DFT results

monoclinic Si$_{6}$CSn$_{2}$Ge$_{3}$ (space group C2)
functional: GGA-PBEsol
unit cell volume: 491.1 Å³
number of atoms in the cell: 24
volume per atom: 20.46 Å³

tetragonal TiSiO$_{4}$ (space group I$\bar{4}$)
functional: MACE-MPA-0 (machine-learned potential)
cell volume V: 231.6 Å³
number of atoms in the cell: 12

Ca2HfO4 (space group Pbam)
functional: r²SCAN
cell volume V (14 atoms): 183.4 Å³

rhombohedral ZnO (space group R3m)
functional: r²SCAN
volume of the conventional unit cell (hexagonal axes): 212.5 Å³
number of atoms in the cell: 18

Y3PtZn3Si2 (space group P-62m)
functional: GGA-PBEsol
volume of the conventional unit cell (Z = 1): 167.6 Å³

tetragonal ordered PbS$_{0.5}$Te$_{0.5}$ (space group P4/mmm)
functional: r²SCAN
cell volume: 124.4 Å³
number of atoms in the cell: 4

tetragonal Pt$_{2}$NCl (space group P$\bar{4}$m2)
functional: GGA-PBE
unit cell volume (4 atoms): 63.01 Å³
volume per atom: 15.75 Å³

Li2Ni3MnO6 (space group C2)
functional: r²SCAN+U
volume of the unit cell: 210.5 Å³
number of formula units Z: 2

monoclinic MgPb$_{4}$S$_{3}$Se$_{2}$ (space group Cm)
functional: PET-OMAD-S (machine-learned potential)
unit-cell volume: 503.7 Å³
number of atoms in the cell: 20

monoclinic ordered PbCdSe$_{0.5}$S$_{0.5}$Te (space group Pm)
functional: HSE
unit-cell volume: 224.9 Å³
number of atoms in the cell: 8
volume per atom: 28.12 Å³

tetragonal CuCrO$_{2}$ (space group I4$_{1}$/amd)
functional: r²SCAN+U
volume of the unit cell: 324.5 Å³
number of formula units Z: 8

LaRuGe3 (space group I4mm)
functional: GGA-PBEsol
unit cell volume (10 atoms): 194.7 Å³